DFT results

We ran HSE06 on monoclinic Mg$_2$Hg$_2$Zn$_3$CdS$_8$ in Pm and found that its cell volume V is 363.9 Å³ and its number of formula units Z is 1.
We ran PBEsol on TiFeNiZn in F-43m and found that its cell volume V (16 atoms) is 190.3 Å³ and its volume per atom is 11.90 Å³.
We ran PBEsol on tetragonal HfRh$_2$Co in P4/mmm and found that its cell volume V (4 atoms) is 56.01 Å³.
When orthorhombic ordered Mg$_{0.25}$Cd$_{0.75}$Te in Pmm2 is calculated with r2SCAN, the cell volume V (8 atoms) is 278.9 Å³.
When orthorhombic Sn$_3$Si$_6$C in Imm2 is calculated with MACE-MPA-0 (machine-learned potential), the cell volume V is 439.9 Å³ and the number of formula units Z is 2.
We ran r2SCAN on orthorhombic Mn$_3$FePdNi$_5$ in Pmm2 (remark: doubtful: it relaxed to a cell whose proportions differ from the given one's by over 8%) and found that its cell volume V (10 atoms) is 122.2 Å³.
We ran PET-OMAD-S (machine-learned potential) on MgS in P42/mnm and found that its cell volume V is 187.9 Å³, its number of formula units Z is 4 and its volume per atom is 23.48 Å³.
We ran r2SCAN+rVV10 on triclinic C$_{26}$H$_{34}$N$_4$O$_{10}$ in P$\bar{1}$ and found that its cell volume V is 646.0 Å³ and its number of atoms in the cell is 74.
When β-Nb2C in P-31m is calculated with MS1, the cell volume V (9 atoms) is 125.4 Å³.
When tetragonal NbAu$_4$Ag in P4/mmm is calculated with PET-MAD-S 1.6 (machine-learned potential), the cell volume V (Z = 1) is 106.5 Å³ and the volume per atom is 17.75 Å³.
When cubic lithium antimonide is calculated with r2SCAN, the cell volume V (16 atoms) is 279.4 Å³ and the volume per atom is 17.46 Å³.
We ran r2SCAN+D3(BJ) on monoclinic MoSe$_2$ (molybdenum diselenide) in P2$_1$/m and found that its cell volume V (Z = 4) is 251.3 Å³.
We ran r2SCAN on hexagonal Ti$_4$SnN$_3$ in P6$_3$/mmc and found that its cell volume V is 189.0 Å³ and its number of formula units Z is 2.
When monoclinic Zn$_3$Sb$_2$P$_4$ in P2$_1$ is calculated with r2SCAN+rVV10, the cell volume V (Z = 8) is 1673 Å³.
When orthorhombic BeZn$_4$Se$_3$Te$_2$ in Imm2 is calculated with MACE-MPA-0 (machine-learned potential), the cell volume V is 494.1 Å³ and the number of atoms in the cell is 20.
When hexagonal Na$_2$Sr$_3$ in P6$_3$/mmc is calculated with r2SCAN, the cell volume V is 508.9 Å³ and the number of formula units Z is 2.